{"formula": "LaSnF7", "sg": "P2_1/c", "xc": "DFT (r2SCAN)", "root-mean-square displacement of fluorine atoms along a at 298 K [Å]": 0.137, "RMS atomic displacement (F, b axis, 298 K) [Å]": 0.144, "square root of the c-axis mean-square displacement (MSD) of F at 298 K [Å]": 0.137}
{"formula": "CaLu2O4", "sg": "Pnma", "xc": "DFT (r2SCAN)", "root-mean-square displacement of calcium atoms along a at 298 K [Å]": 0.091, "RMS atomic displacement (Ca, b axis, 298 K) [Å]": 0.085, "square root of the c-axis mean-square displacement (MSD) of Ca at 298 K [Å]": 0.085, "root-mean-square displacement of lutetium atoms along a at 298 K [Å]": 0.068, "RMS atomic displacement (Lu, b axis, 298 K) [Å]": 0.058, "square root of the c-axis mean-square displacement (MSD) of Lu at 298 K [Å]": 0.064}
{"formula": "ScCoC2", "sg": "P4/nmm", "xc": "DFT (r2SCAN)", "square root of the c-axis mean-square displacement (MSD) of Sc at 298 K [Å]": 0.062, "r.m.s. amplitude of thermal vibration of Sc transverse to the c-axis at T = 298 K [Å]": 0.062, "square root of the c-axis mean-square displacement (MSD) of Co at 298 K [Å]": 0.060, "r.m.s. amplitude of thermal vibration of Co transverse to the c-axis at T = 298 K [Å]": 0.057, "square root of the c-axis mean-square displacement (MSD) of C at 298 K [Å]": 0.060, "r.m.s. amplitude of thermal vibration of C transverse to the c-axis at T = 298 K [Å]": 0.068}
{"formula": "La5GaSe8", "sg": "I-4", "xc": "r2SCAN+rVV10", "square root of the c-axis mean-square displacement (MSD) of La at 298 K [Å]": 0.090, "r.m.s. amplitude of thermal vibration of La transverse to the c-axis at T = 298 K [Å]": 0.092, "square root of the c-axis mean-square displacement (MSD) of Ga at 298 K [Å]": 0.213, "r.m.s. amplitude of thermal vibration of Ga transverse to the c-axis at T = 298 K [Å]": 0.177, "square root of the c-axis mean-square displacement (MSD) of Se at 298 K [Å]": 0.094, "r.m.s. amplitude of thermal vibration of Se transverse to the c-axis at T = 298 K [Å]": 0.099}
{"formula": "Bi2WO6", "sg": "Pca21", "xc": "DFT (r2SCAN)", "root-mean-square displacement of bismuth atoms along a at 298 K [Å]": 0.082, "RMS atomic displacement (Bi, b axis, 298 K) [Å]": 0.083, "square root of the c-axis mean-square displacement (MSD) of Bi at 298 K [Å]": 0.086, "root-mean-square displacement of tungsten atoms along a at 298 K [Å]": 0.062, "RMS atomic displacement (W, b axis, 298 K) [Å]": 0.063, "square root of the c-axis mean-square displacement (MSD) of W at 298 K [Å]": 0.060}
{"formula": "Sr2ZrSnO6", "sg": "P2_1/c", "xc": "DFT (r2SCAN)", "root-mean-square displacement of strontium atoms along a at 298 K [Å]": 0.082, "RMS atomic displacement (Sr, b axis, 298 K) [Å]": 0.088, "square root of the c-axis mean-square displacement (MSD) of Sr at 298 K [Å]": 0.083, "root-mean-square displacement of zirconium atoms along a at 298 K [Å]": 0.056, "RMS atomic displacement (Zr, b axis, 298 K) [Å]": 0.056, "square root of the c-axis mean-square displacement (MSD) of Zr at 298 K [Å]": 0.056}
{"formula": "TlErSe2", "sg": "R-3m", "xc": "r2SCAN+rVV10", "square root of the c-axis mean-square displacement (MSD) of Tl at 298 K [Å]": 0.150, "r.m.s. amplitude of thermal vibration of Tl transverse to the c-axis at T = 298 K [Å]": 0.147, "square root of the c-axis mean-square displacement (MSD) of Er at 298 K [Å]": 0.102, "r.m.s. amplitude of thermal vibration of Er transverse to the c-axis at T = 298 K [Å]": 0.087, "square root of the c-axis mean-square displacement (MSD) of Se at 298 K [Å]": 0.098, "r.m.s. amplitude of thermal vibration of Se transverse to the c-axis at T = 298 K [Å]": 0.095}
{"formula": "Cu2MgSiSe4", "sg": "Pmn2_1", "xc": "DFT (r2SCAN)", "root-mean-square displacement of silicon atoms along a at 298 K [Å]": 0.094, "RMS atomic displacement (Si, b axis, 298 K) [Å]": 0.093, "square root of the c-axis mean-square displacement (MSD) of Si at 298 K [Å]": 0.091, "root-mean-square displacement of selenium atoms along a at 298 K [Å]": 0.103, "RMS atomic displacement (Se, b axis, 298 K) [Å]": 0.103, "square root of the c-axis mean-square displacement (MSD) of Se at 298 K [Å]": 0.099}